* ThTe2I2 (C2/m, #12), temp. 600 K: r2SCAN+rVV10 50% thermal conductivity accumulation frequency 19 cm-1, 90% thermal conductivity accumulation frequency 53 cm-1
* YOsGe3 (I4mm): HSE06 hybrid DFT lowest q = 0 optical phonon frequency ν_opt (minus sign if imaginary) 92.00 cm-1
* Sc11Sb3O24 (P1, #1): r2SCAN shifted to the HSE06 gap refractive index at 589 nm at 29° to the c axis 2.03, refractive index at 589 nm for light polarized at 31° to a 2.05, real part of the refractive index at 589 nm with the electric field 45° off the b axis 2.06
* Hf2ON2 (P1), interstitial H: r2SCAN with HSE06 band edges E(−/+) - E_VBM 2.11 eV, E_CBM - E(−/+) 1.06 eV
* ZnVO3 (Pnma, #62), temp. 300 K: r2SCAN+U 50% thermal conductivity accumulation frequency 81 cm-1, 90% thermal conductivity accumulation frequency 265 cm-1
* Y6As5Se (C2/m): r2SCAN meta-GGA elastic shear modulus 57.8 GPa, Young's modulus 141 GPa, Poisson's ratio (μ) 0.22, crystallographic density Dx 5.56 g/cm³, bulk modulus 82.5 GPa, universal anisotropy index (5G_V/GR + KV/KR − 6) 0.47
* CdBe2Se3 (Cmc21, #36): r2SCAN+rVV10 net spin moment 0.00 μ_B/atom
* Ca3ZnO4 (Pmn21): r2SCAN meta-GGA powder d_eff 1.36 pm/V, max. d_SHG (all polarizations parallel) 3.15 pm/V, nonlinear optical Miller delta δM 0.103 pm/V
* Ga(PHS3)(SH) (P1): r2SCAN+rVV10 electron effective mass 2.50 m_0
* LaPd6Al4 (P-6m2): r2SCAN meta-GGA resistivity × MFP, worst axis 17.7 ×10⁻¹⁶ Ω m²
* ordered KAlS1.5Te0.5 (C2, #5), in the Ag2Al2S3Te lattice: r2SCAN meta-GGA electron effective mass 0.53 m_0
* ordered ScRu2Ga0.5In0.5 (P4/mmm, #123): DFT (PBEsol) electronic density of states near the Fermi level (within about 0.4 eV) 1.060 states/eV per atom
* CrRh3Ir2 (P21/m): r2SCAN meta-GGA electronic density of states at the Fermi level N(EF) 0.94 per eV per atom
* CaInGaSn (Pmmm, #47): r2SCAN meta-GGA ε2^inter(0.5 eV) 139, ε2^inter(0.75 eV) 55, ε2^inter(1 eV) 35, ε2^inter(1.25 eV) 31, ε2^inter(1.5 eV) 25, ε2^inter(2 eV) 17
* V3(PO4)2 (vanadium(II) phosphate) (P4332, #212): HSE06 hybrid DFT calculated minimum direct energy gap 3.81 eV, crystallographic density Dx 4.23 g/cm³, E_hull (compound itself excluded from the hull) 50 meV/atom
* glassy GeSiTe (atomic ratio Ge:Si:Te = 20:31:49): r2SCAN+rVV10 (remark: a learned potential made the glass; this method failed its lab check; its conductivities tend to be low) thermal conductivity at 600 K from Allen-Feldman theory 0.143 W m-1 K-1